Computed values

Compound & Symmetry & System & Theory & Remark & Formation energy with Fermi level in mid gap [eV] \\
\hline
PdCaP$_2$O$_7$ & Imma, No. 74 & carbon replacing oxygen (C$_{\mathrm{O}}$), 16j site at (0.22, 0.14, 0.44), most favorable growth conditions for the defect & r²SCAN with HSE06 band edges & further charges may be stable & 6.58 \\
Ba4In2Te2Se5 & P4/mbm & In vacancy, in the growth that favours it most & r²SCAN+rVV10 with HSE06 band edges & - & 1.27 \\
Cd$_8$Te$_7$Se & F$\bar{4}$3m, No. 216 & selenium antisite on the tellurium site (Se$_{\mathrm{Te}}$), 4a position (0, 0, 0), optimal growth conditions for forming this defect & r²SCAN+rVV10 with HSE06 band edges & - & 0.01 \\
BaTaF7 & Pa-3 & S on F's site, site 24d at 0.05 0.12 0.26, in the growth that favours it most & r²SCAN with HSE06 band edges & further charges may be stable & 2.64 \\
ZnBe3Te4 & P-43m & Zn on Be's site, in the growth that favours it most & r²SCAN with HSE06 band edges & - & 0.04 \\
Ruddlesden–Popper Ti$_2$Sr$_3$O$_7$ & I4/mmm, No. 139 & fluorine replacing oxygen (F$_{\mathrm{O}}$), Wyckoff site 4e at 0, 0, 0.31, growth conditions giving the lowest defect formation energy & r²SCAN with HSE06 band edges & - & -1.81 \\
VNaO$_2$F$_2$ & P2$_1$, No. 4 & vacancy on the oxygen sublattice (v$_{\mathrm{O}}$), 2a position (0.22, 0.04, 0.56), optimal growth conditions for forming this defect & r²SCAN with HSE06 band edges & further charges may be stable & -0.76 \\
delafossite ScAgO$_2$ & - & interstitial hydrogen atom (H$_{\mathrm{i}}$), Δμ from equilibrium with the host's decomposition products & r²SCAN with HSE06 band edges & - & 1.84 \\
Ag2CdSnSe2S2 & Fmm2 & Se vacancy, in the growth that favours it most & r²SCAN+rVV10 with HSE06 band edges & further charges may be stable & 1.60 \\
CuLaOS & P4/nmm, No. 129 & lanthanum antisite on the copper site (La$_{\mathrm{Cu}}$), in the growth regime where the defect forms most readily & r²SCAN with HSE06 band edges & further charges may be stable & 5.62 \\
AlCd$_2$AgS$_4$ & I$\bar{4}$2m, No. 121 & silver antisite on the cadmium site (Ag$_{\mathrm{Cd}}$), in the growth regime where the defect forms most readily & r²SCAN with HSE06 band edges & further charges may be stable & 0.33 \\
Bi$_4$Se$_3$S$_3$ & Pmc2$_1$, No. 26 & fluorine replacing sulfur (F$_{\mathrm{S}}$), 2b (0.5 0.45 0.27), allowed μ$_i$ giving the lowest defect E$_{form}$ & r²SCAN+rVV10 with HSE06 band edges & - & 0.12 \\
CuAu-ordered Ga$_2$AsP & - & carbon replacing phosphorus (C$_{\mathrm{P}}$), in the growth regime where the defect forms most readily & r²SCAN with HSE06 band edges & - & 1.32 \\
NbScO$_4$ & Pnc2, No. 30 & vacancy on the scandium sublattice (V$_{\mathrm{Sc}}$), in the growth regime where the defect forms most readily & r²SCAN with HSE06 band edges & - & 2.99 \\
ZnCd$_2$Hg$_2$Te$_5$ & I$\bar{4}$m2, No. 119 & vacancy on the cadmium sublattice (V$_{\mathrm{Cd}}$), in the growth regime where the defect forms most readily & r²SCAN+rVV10 with HSE06 band edges & further charges may be stable & 0.93 \\
SrP$_3$ & C2/m, No. 12 & vacancy on the phosphorus sublattice (V$_{\mathrm{P}}$), Wyckoff position 4i (0.33, 0, 0.34), at the chemical potential limit that most favours the defect & r²SCAN with HSE06 band edges & further charges may be stable & 0.64 \\
CaAl2Si2-type BaMg2As2 & P-3m1 & Dy on Ba's site, in the growth that favours it most & r²SCAN+rVV10 with HSE06 band edges & - & 0.38 \\
ZnInGaO4 & R3m & Mg on Zn's site, in the growth that favours it most & r²SCAN with HSE06 band edges & - & -0.04 \\
Al$_4$Y$_2$Sr$_6$O$_{15}$ & C2, No. 5 & lanthanum replacing strontium (La$_{\mathrm{Sr}}$), 2b (0 0.94 0.5), allowed μ$_i$ giving the lowest defect E$_{form}$ & r²SCAN with HSE06 band edges & further charges may be stable & -1.35 \\
MgCaSe$_2$ & R$\bar{3}$m, No. 166 & fluorine replacing selenium (F$_{\mathrm{Se}}$), in the growth regime where the defect forms most readily & r²SCAN with HSE06 band edges & - & 0.59 \\
MgGa2SnAs4 & I-42m & Ga on Sn's site, in the growth that favours it most & r²SCAN+rVV10 with HSE06 band edges & - & 0.43 \\
CaSrTeSe & R3m, No. 160 & fluorine replacing tellurium (F$_{\mathrm{Te}}$), in the growth regime where the defect forms most readily & r²SCAN+rVV10 with HSE06 band edges & - & 0.02 \\
Cs3AsS4 & Pnma & interstitial Cs, in the growth that favours it most & r²SCAN+rVV10 with HSE06 band edges & further charges may be stable & 0.73 \\
marcasite-type FeP2 & Pnnm & S on P's site, in the growth that favours it most & r²SCAN with HSE06 band edges & further charges may be stable & 0.08 \\
Hf$_2$ON$_2$ & I4/mmm, No. 139 & aluminum replacing hafnium (Al$_{\mathrm{Hf}}$), in the growth regime where the defect forms most readily & r²SCAN with HSE06 band edges & further charges may be stable & 2.59 \\
4H-SiC & P6$_3$mc, No. 186 & vacancy on the silicon sublattice (V$_{\mathrm{Si}}$), 2a position (0, 0, 0), optimal growth conditions for forming this defect & r²SCAN with HSE06 band edges & - & 6.27 \\
MgGeTeO6 & P-31c & Tb on Mg's site, in equilibrium with the phases into which the crystal would decompose & r²SCAN with HSE06 band edges & further charges may be stable & 0.16 \\
double perovskite TaInBa$_2$O$_6$ & - & tantalum antisite on the indium site (Ta$_{\mathrm{In}}$), in the growth regime where the defect forms most readily & r²SCAN with HSE06 band edges & further charges may be stable & -1.02 \\
cerussite (PbCO3) & Pnma & Sr on Pb's site, in the growth that favours it most & r²SCAN with HSE06 band edges & - & 0.01 \\
Ga$_2$Ca$_3$N$_4$ & C2/c, No. 15 & silicon replacing gallium (Si$_{\mathrm{Ga}}$), in the growth regime where the defect forms most readily & r²SCAN with HSE06 band edges & - & 0.50 \\
InSbSe & Cm & F on Se's site, site 2a at 0.89 0 0.22, in the growth that favours it most & r²SCAN+rVV10 with HSE06 band edges & further charges may be stable & 1.21 \\
AgSrSF & P4/nmm, No. 129 & silver antisite on the strontium site (Ag$_{\mathrm{Sr}}$), in the growth regime where the defect forms most readily & r²SCAN with HSE06 band edges & The perfect crystal gains by a distortion that a defect or a carrier set off in another calculation, so it is probably unstable at 0 K, and these numbers are for the undistorted form & 1.36 \\